* V<sub>2</sub>NiB<sub>2</sub> [P4/mbm]: r2SCAN absolute value of the nuclear quadrupole coupling constant of nickel 7.09 MHz, highest pure quadrupole resonance frequency of nickel 3.54 MHz, V<sub>zz</sub>(B) 0.19 ×10²¹ V/m², asymmetry parameter η of the B EFG tensor 0.65, absolute value of the nuclear quadrupole coupling constant of boron 0.190 MHz, highest pure quadrupole resonance frequency of boron 0.102 MHz
* K<sub>4</sub>CuAgSb<sub>2</sub> [C2/m]: r2SCAN+rVV10 absolute value of the nuclear quadrupole coupling constant of antimony 105 MHz, highest pure quadrupole resonance frequency of antimony 30.6 MHz
* KPuVBr<sub>6</sub> [P-31c]: r2SCAN+U absolute value of the nuclear quadrupole coupling constant of vanadium 0.238 MHz, highest pure quadrupole resonance frequency of vanadium 0.047 MHz, V<sub>zz</sub>(Br) -12.5 ×10²¹ V/m², asymmetry parameter η of the Br EFG tensor 0.46, absolute value of the nuclear quadrupole coupling constant of bromine 93.0 MHz, highest pure quadrupole resonance frequency of bromine 48.1 MHz
* Rb<sub>2</sub>Zn<sub>2</sub>SnTe<sub>4</sub> [C2/m]: r2SCAN+rVV10 absolute value of the nuclear quadrupole coupling constant of zinc 8.82 MHz, highest pure quadrupole resonance frequency of zinc 2.56 MHz, V<sub>zz</sub>(Sn) 10.4 ×10²¹ V/m², asymmetry parameter η of the Sn EFG tensor 0.04
* La<sub>2</sub>Ir<sub>4</sub>ZnAs<sub>3</sub> [P-4m2]: r2SCAN absolute value of the nuclear quadrupole coupling constant of zinc 0.435 MHz
* Ag<sub>6</sub>Ga<sub>2</sub>Al [P-1]: r2SCAN absolute value of the nuclear quadrupole coupling constant of aluminum 3.49 MHz, highest pure quadrupole resonance frequency of aluminum 0.971 MHz
* Zr4SbAs2P [P-6m2]: r2SCAN absolute value of the nuclear quadrupole coupling constant of arsenic 15.7 MHz, highest pure quadrupole resonance frequency of arsenic 7.85 MHz, V<sub>zz</sub>(P) -0.80 ×10²¹ V/m², asymmetry parameter η of the P EFG tensor 0.00
* MnTaVO<sub>6</sub> [P-31c]: r2SCAN+U absolute value of the nuclear quadrupole coupling constant of tantalum 1049 MHz, highest pure quadrupole resonance frequency of tantalum 225 MHz, V<sub>zz</sub>(V) 0.64 ×10²¹ V/m², asymmetry parameter η of the V EFG tensor 0.00, absolute value of the nuclear quadrupole coupling constant of vanadium 0.805 MHz, highest pure quadrupole resonance frequency of vanadium 0.172 MHz
* ScNiRu<sub>2</sub>Ga<sub>4</sub> [R-3m]: r2SCAN absolute value of the nuclear quadrupole coupling constant of nickel 5.98 MHz, highest pure quadrupole resonance frequency of nickel 2.99 MHz, V<sub>zz</sub>(Ru) 0.78 ×10²¹ V/m², asymmetry parameter η of the Ru EFG tensor 0.00, absolute value of the nuclear quadrupole coupling constant of ruthenium 8.64 MHz, highest pure quadrupole resonance frequency of ruthenium 2.59 MHz
* MgIn<sub>3</sub>Ga [P-1]: r2SCAN absolute value of the nuclear quadrupole coupling constant of gallium 10.0 MHz, highest pure quadrupole resonance frequency of gallium 5.16 MHz
* Zr<sub>3</sub>GeN<sub>2</sub> [P6<sub>3</sub>/mmc]: r2SCAN absolute value of the nuclear quadrupole coupling constant of nitrogen 0.115 MHz, highest pure quadrupole resonance frequency of nitrogen 0.086 MHz
* ordered Hf<sub>0.5</sub>Ti<sub>0.5</sub>SiO<sub>4</sub> [I-4m2]: r2SCAN absolute value of the nuclear quadrupole coupling constant of titanium 18.5 MHz, highest pure quadrupole resonance frequency of titanium 3.97 MHz
* NbVGaC [P-6m2]: r2SCAN absolute value of the nuclear quadrupole coupling constant of vanadium 0.879 MHz, highest pure quadrupole resonance frequency of vanadium 0.188 MHz, V<sub>zz</sub>(C) 0.17 ×10²¹ V/m², asymmetry parameter η of the C EFG tensor 0.10
* Rb₂NaPu₃O₁₂ [R3̄m, no. 166]: r2SCAN+U absolute value of the nuclear quadrupole coupling constant of sodium 2.37 MHz, highest pure quadrupole resonance frequency of sodium 1.18 MHz
* Er3Ni6Ga2 [Im-3m]: r2SCAN absolute value of the nuclear quadrupole coupling constant of gallium 21.6 MHz, highest pure quadrupole resonance frequency of gallium 10.8 MHz
* CsCuAm<sub>2</sub>S<sub>4</sub> [Cmcm]: r2SCAN+rVV10 absolute value of the nuclear quadrupole coupling constant of copper 11.8 MHz, highest pure quadrupole resonance frequency of copper 6.23 MHz